Calculated properties

Q: What does LDA give for orthorhombic Au$_{2}$HgS$_{2}$Se$_{2}$Si (Fmm2, No. 42)?
A: The volume of the conventional unit cell (32 atoms) is 724.9 Å³.

Q: What does r2SCAN give for LaNiBi (P63/mmc)?
A: The volume of the conventional unit cell is 150.0 Å³ and the number of atoms in the cell is 6.

Q: What does r2SCAN give for triclinic Ba$_{2}$Se$_{3}$ (P-1, No. 2)?
A: The volume of the conventional unit cell (Z = 1) is 171.5 Å³.

Task: estimate the PET-OMAD-S (machine-learned potential) result for 4H-CSi.
Answer: volume of the conventional unit cell (Z = 4) 82.81 Å³ and volume per atom 10.35 Å³

Q: What does r2SCAN+rVV10 give for monoclinic IrSiTe (C2/c, No. 15)?
A: The volume of the conventional unit cell (Z = 16) is 925.0 Å³ and the volume per atom is 19.27 Å³.

Task: estimate the PBEsol result for tetragonal Ni$_{2}$Si$_{3}$V (P-4m2, No. 115).
Answer: volume of the conventional unit cell (Z = 1) 78.83 Å³

Q: What does PET-OMat-S (machine-learned potential) give for tetragonal Hf$_{2}$MoRu (P4/mmm, No. 123)?
A: The volume of the conventional unit cell is 70.56 Å³ and the number of formula units Z is 1.

Q: What does PBEsol give for tetragonal As$_{4}$Cd$_{2}$GeSn (I-42m, No. 121)?
A: The volume of the conventional unit cell (16 atoms) is 422.7 Å³.